[HSE] In2S3 [C2/m]: computed minimum vertical gap between the valence and conduction bands = 1.71 eV, computed Eg^SOC = 1.59 eV [observed: In2S3 (I41/amd): band gap = 2.1 eV; In2S3 (β, tetragonal, spinel type, I41/amd): smallest direct gap = 2.03 eV]
[r²SCAN+SOC] orthorhombic CaAlO(BO3) [Ccc2, #37], hole transport (remark: The holes are so heavy that they may hop rather than move in bands, which the calculation assumes): Seebeck coefficient S at T = 300 K and doping concentration 1e+18 cm⁻³ = 740 μV K⁻¹, Seebeck coefficient S at T = 300 K and doping concentration 1e+19 cm⁻³ = 542 μV K⁻¹, Seebeck coefficient S at T = 300 K and doping concentration 1e+20 cm⁻³ = 343 μV K⁻¹, Seebeck coefficient S at T = 300 K and doping concentration 1e+21 cm⁻³ = 144 μV K⁻¹
[B3LYP] CsCl-type TmAu: E_form = -0.99 eV per atom
[GGA-PBEsol] orthorhombic SrZrO3 [Pnma, #62], shear strain of +2.25% between the [010] and [100] directions: lowest Γ-point phonon frequency excluding acoustic modes (imaginary reported as negative) = 93.68 1/cm, one-third of the trace of the high-frequency dielectric tensor = 4.669, isotropically averaged refractive index n(λ → ∞) = 2.161
[MS0] monoclinic Ti3Mo2WB6 [C2, #5]: electronic DOS in a window of about ±0.4 eV centered on the Fermi energy = 0.215 states/eV per atom
[r²SCAN] tetragonal Cu4TiTe4 [I-42m, #121], evaluated at temperature T = 600 K: median heat-carrier MFP = 39 nm, median phonon group velocity (heat-carrying modes) = 1.9 km s⁻¹, median heat-carrier lifetime = 20 ps
[r²SCAN+rVV10] Y4As2PTe [P2/m]: reflectivity for light of wavelength 450 nm = 35 %, reflectivity for light of wavelength 550 nm = 32 %, reflectivity for light of wavelength 633 nm = 29 %, reflectivity for light of wavelength 650 nm = 29 %
[HSE] rhombohedral GaSnPo [R-3m, #166]: computed Eg^SOC = 0.17 eV
[r²SCAN+SOC] trigonal Sc2In4O9 [P-3c1, #165], conduction-band electrons: maximum S²σ/τ at 300 K = 2.3 ×10¹⁰ W/(m K² s), maximum S²σ/τ at 600 K = 6.8 ×10¹⁰ W/(m K² s), maximum S²σ/τ at 900 K = 12 ×10¹⁰ W/(m K² s)
[r²SCAN+rVV10] amorphous Ti84Zr16 oxide (remark: a learned potential made the glass): harmonic specific heat at 100 K = 0.221 J/(g K), harmonic specific heat at 150 K = 0.365 J/(g K), harmonic specific heat at 200 K = 0.480 J/(g K), harmonic specific heat at 250 K = 0.566 J/(g K), harmonic specific heat at 300 K = 0.629 J/(g K), harmonic specific heat at 400 K = 0.711 J/(g K)
[r²SCAN with HSE06 band edges] Zn2SnSiP4 [I-4], V on Sn's site, in the growth that favours it most: formation energy with the Fermi level at midgap = 1.24 eV
[r²SCAN] monoclinic NaTiSe4 [P2_1/c, #14]: n(Ti 3d) per atom summed over filled states = 2.7, Ti 3d-band center vs. VBM (occupied states) = -2.15 eV, n(Se 4p) per atom summed over filled states = 4.4, Se 4p-band center vs. VBM (occupied states) = -2.51 eV